DFT results

formula; space group; functional; remark; magnetic moment per formula unit [μB]
BaCoSi2O6; C2/c; r2SCAN+U; the magnetic order is undecided; 0.00
LaMnIn5; P4/mmm, tetragonal; r²SCAN; other calculations of this phase find no net moment; 3.49